crystal  symmetry  functional  remark  total spin moment [μB per formula unit]
Pb3O4 (red lead)  C2/m, #12  DFT-r2SCAN  -  0.00
Na3TaSe4  P-421c, #114  r2SCAN+rVV10  -  0.00
Nd3BeAlS7  P63, #173  DFT-r2SCAN  4f moments left out  0.00
LiAl(SO4)2 (lithium aluminum sulfate)  Cm, #8  DFT-r2SCAN  -  0.00
La2CuPtO6  P21/c, #14  DFT-r2SCAN  -  1.0
MoPt3  Pmmn, #59  DFT-r2SCAN  -  0.00
SrCa2MgPd  P4/mmm  DFT-r2SCAN  -  0.43
ScHf2Ga2  P4/mbm, #127  DFT-r2SCAN  -  1.12
RuOsSi4  Cm, #8  DFT-r2SCAN  -  0.00
MgNi3B2  P6/mmm, #191  DFT-r2SCAN  -  0.00
Ca4CrRe2O12  R-3m, #166  DFT-r2SCAN  another spin order may be lower  1.99
Pd3Bi2As  Cmc21, #36  DFT-r2SCAN  -  0.00
Ba3Sn2  P4/mbm  r2SCAN+rVV10  the magnetic order is undecided  0.43
TaMnRhPt  Pmmm, #47  DFT-r2SCAN  -  2.89
PaNF  R-3m, #166  DFT-r2SCAN  -  0.00
Zn5InGaO8  P2/m, #10  DFT-r2SCAN  -  0.00
ScTiCu4  P4/mmm  DFT-PBEsol  -  0.31
Fe3Co4In  Im-3m, #229  DFT-r2SCAN  -  14.95
cubic perovskite barium ruthenate  -  DFT-r2SCAN  doubtful  2.25
NbI5Cl6  P-1  r2SCAN+rVV10  -  0.00
Ca4Rh6TlP6  Im-3m  DFT-r2SCAN  -  0.00
Rb2HgGe  C2/m, #12  r2SCAN+rVV10  -  0.00
Bi4CoAl7O18  P2, #3  DFT-r2SCAN  -  0.00
ZrPtGe  F-43m, #216  DFT-r2SCAN  -  0.00
ThIrC  P42/mmc  DFT-r2SCAN  -  0.00
LaB2N3  P63/mcm  r2SCAN+rVV10  -  0.00
LiCo2F6  C2, #5  r2SCAN+U  -  1.00
VOF2 (vanadium oxydifluoride)  I41, #80  r2SCAN+U  -  1.0
Fe3PtNi2  P3m1  DFT-r2SCAN  another spin order may be lower  10.48
Hf6C5As2  P-3m1, #164  r2SCAN+rVV10  -  0.00
Cu2MnAl Heusler alloy  Fm-3m, #225  DFT-r2SCAN  -  3.78
Cu3Se2S2  I213  DFT-r2SCAN  -  0.00